[DFT-r2SCAN] Hf₃GeSi₅ in F222, #22: volume of the unit cell = 1170 Å³, number of formula units Z = 8
[DFT-r2SCAN] Co₂ZrGe in P6₃/mmc, #194: volume of the unit cell (8 atoms) = 115.9 Å³, volume per atom = 14.49 Å³
[PBEsol+D3] rock salt SrO in Fm3̄m, #225: volume of the unit cell (8 atoms) = 133.0 Å³, volume per atom = 16.63 Å³
[DFT-r2SCAN] CeReFeB₆ in Pmmm, #47: volume of the unit cell = 171.4 Å³, number of formula units Z = 2
[PET-OMAD-S+D3(BJ) (machine-learned potential)] Cu₂MgI₄ in Cmmm, #65: volume of the unit cell (14 atoms) = 345.9 Å³, volume per atom = 24.71 Å³
[r2SCAN+rVV10] Sc₄Ir₇Ga₆ in Im3̄m, #229: volume of the unit cell = 536.2 Å³, number of atoms in the cell = 34
[DFT-r2SCAN] Li₅CSe₂ in C2/m, #12: volume of the unit cell (Z = 4) = 525.8 Å³
[PET-OMat-S (machine-learned potential)] YScIn₂N₄ in P4mm, #99: volume of the unit cell = 105.2 Å³, number of formula units Z = 1
[SevenNet-l3i5 (machine-learned potential)] SrPbHfTiO₆ in I4̄, #82: volume of the unit cell = 263.8 Å³, number of atoms in the cell = 20, volume per atom = 13.19 Å³
[DFT-PBEsol] BaPtTe in P6̄m2, #187: volume of the unit cell = 84.23 Å³, number of formula units Z = 1
[PBE+D3(BJ)] Hf₃S₃TeSe₂ in C2/m, #12: volume of the unit cell (Z = 4) = 854.7 Å³
[DFT (LDA)] MoTe₂ in P6̄m2, #187: volume of the unit cell = 81.62 Å³, number of atoms in the cell = 3
[r2SCAN+U] Sr₃Fe₂MoO₉ in C2/m, #12: volume of the unit cell (60 atoms) = 734.4 Å³
[DFT-r2SCAN] MgCo₆P₄ in P6̄m2, #187: volume of the unit cell = 122.8 Å³, number of formula units Z = 1
[SCAN] Sn2Ge2SSe3 in I4/mmm: volume of the unit cell = 384.3 Å³, number of atoms in the cell = 16, volume per atom = 24.02 Å³
[r2SCAN+U] La₂ZnCoO₆ in R3̄, #148: volume of the unit cell (hexagonal axes, 30 atoms) = 348.0 Å³
[DFT-r2SCAN] Sc₅Co₄Ge in P4/mmm, #123: volume of the unit cell (10 atoms) = 162.3 Å³, volume per atom = 16.23 Å³
[PBE+D3(BJ)] Ga₄TeSeS₂ in P3m1, #156: volume of the unit cell = 192.9 Å³, number of formula units Z = 1, volume per atom = 24.12 Å³
[PET-OMat-S (machine-learned potential)] VWMoGe₆ in Fmm2, #42: volume of the unit cell (36 atoms) = 549.9 Å³
[DFT-PBEsol] LiCuHfBr₆ in R3, #146: volume of the unit cell (hexagonal axes) = 734.2 Å³, number of atoms in the cell = 27, volume per atom = 27.19 Å³
[rev-vdW-DF2] Li₂In₂SiS₆ in Cc, #9: volume of the unit cell = 965.4 Å³, number of atoms in the cell = 44, volume per atom = 21.94 Å³
[r2SCAN+SOC] ScTiPbN in P6̄m2, #187: volume of the unit cell (Z = 4) = 258.1 Å³
[DFT-r2SCAN] FeRh₂Pd in R3̄m, #166: volume of the unit cell (hexagonal axes) = 166.3 Å³, number of atoms in the cell = 12
[DFT-r2SCAN] Zr₂BC₂ in I4/mmm, #139: volume of the unit cell (Z = 2) = 120.4 Å³
[DFT-r2SCAN] YbSiN₂ in P2₁/c, #14: volume of the unit cell = 200.3 Å³, number of formula units Z = 4
[MACE-MPA-0 (machine-learned potential)] Sr₂Cu₂HgO₂Se₂ in I4/mmm, #139: volume of the unit cell (18 atoms) = 345.8 Å³
[DFT-r2SCAN] AgScMoO5 in Pnma: volume of the unit cell = 476.5 Å³, number of atoms in the cell = 32
[DFT-r2SCAN] Cs₂AuSb in Cmcm, #63: volume of the unit cell (16 atoms) = 685.8 Å³
[DFT-r2SCAN] TaNbNi in Cmmm: volume of the unit cell = 184.6 Å³, number of atoms in the cell = 12
[DFT-r2SCAN] NiAs-type BaO in P6₃/mmc, #194: volume of the unit cell = 82.16 Å³, number of atoms in the cell = 4
[DFT-r2SCAN] Zr₃Rh₂AuAl₃ in P6̄2m, #189: volume of the unit cell (9 atoms) = 158.9 Å³
[DFT-r2SCAN] KNaBeH₄ in P6₃, #173: volume of the unit cell = 194.9 Å³, number of formula units Z = 2, volume per atom = 13.92 Å³